Computed values

[PBEsol on HSE06 bands with spin–orbit coupling] cadmium silicon phosphide chalcopyrite, positive charge carriers (holes) (remark: The power factor isn't converged with the carriers' mesh of wavevectors): highest phonon energy = 62 meV
[r2SCAN+rVV10] GaMgBr3 (space group No. 62): volume = 27.3 Å³ per atom
[r2SCAN+rVV10] amorphous SiC (2.539 g/cm3) (remark: a learned potential made the glass; the glass is under strong stress; this method failed its lab check; its conductivities tend to be low): Allen-Feldman thermal conductivity (600 K) = 1.49 W/(m K)
[r2SCAN meta-GGA] Cr2Co21B6 (space group Fm-3m): states at the Fermi level per eV per atom of its element (Cr 3d) = 1.00, states at the Fermi level per eV per atom of its element (Co 3d) = 1.03, states at the Fermi level per eV per atom of its element (B 2p) = 0.19
[r2SCAN meta-GGA] Sr3Ni4Zn4 (space group I-43m): formation energy = -0.20 eV per atom
[r2SCAN+rVV10] Al2GaBiSe6 (space group No. 15): quadrupole coupling size (Ga) = 14.0 MHz, highest NQR line (Ga) = 7.38 MHz, field gradient Vzz (Al) = -2.32 ×10²¹ V/m², field gradient's asymmetry (Al) = 0.31, quadrupole coupling size (Al) = 8.23 MHz, highest NQR line (Al) = 2.42 MHz
[r2SCAN meta-GGA] MnCo2Si (space group No. 123): absorption of a small sphere in water (400 to 700 nm) = 8.5 μm²/μm³, absorption of a small sphere in water (700 to 1350 nm) = 6.3 μm²/μm³
[r2SCAN meta-GGA] lead antimonate (space group No. 46), at a temperature of 300 K: lattice thermal conductivity = 1.7 W/(m K), isotopically pure lattice thermal conductivity = 1.7 W/(m K), lattice thermal conductivity in 100 nm grains = 1.4 W/(m K), lattice thermal diffusivity = 0.71 mm²/s, isochoric heat capacity = 2.35 MJ/(m³ K), heat capacity weighted anharmonic linewidth percent of frequency = 3.2
[r2SCAN+rVV10] C6H11N9O10 (space group No. 4): electron density of states mass = 17 m_e, effective density of conduction states at 300 K = 1.8e+21 per cm³, distance to the next conduction band = 0.00 eV, hole mass = 7.5 m_e, hole density of states mass = 6.3 m_e, effective density of valence states at 300 K = 4e+20 per cm³
[r2SCAN meta-GGA] Al3FeY3Ge2 (space group No. 189): electrons per atom (filled shells, Ge 4s) = 1.3, band centre from the Fermi level (filled shells, Ge 4s) = -8.88 eV, electrons per atom (filled shells, Ge 4p) = 3.1, band centre from the Fermi level (filled shells, Ge 4p) = -2.71 eV
[DFT (PBEsol)] indium arsenate (space group No. 20) (remark: doubtful: it relaxed to a cell whose proportions differ from the given one's by over 8%): transverse speed of sound in a polycrystal = 1.379 km/s, elastic Debye temperature = 186.4 K
[r2SCAN+U+rVV10] V2CdF12 (space group No. 4): volume = 12.8 Å³ per atom